Crystal; Space group; System; Method; Calculated band gap Eg [eV]; lab value
PtS2 (platinum disulfide); P63mc; +1.6% biaxial strain in the (0001) plane; HSE06+D3(BJ); 1.33; unstrained PtS2 (P-3m1): band gap 0.95 eV (layer-type structure)